AuIn3As2Se2 (space group P-4m2)
functional: r²SCAN
unit cell volume: 224.8 Å³
number of atoms in the cell: 8

monoclinic Fe4GaMnO24Sc2Y8 (space group P21/c)
functional: r²SCAN
unit-cell volume (80 atoms): 916.8 Å³

cubic CuTe8Zr4 (space group F-43m)
functional: r2SCAN+rVV10
cell volume: 1551 Å³
number of formula units Z: 4

orthorhombic F6InPa (space group Cmme)
functional: r²SCAN
unit cell volume: 568.0 Å³
number of formula units Z: 4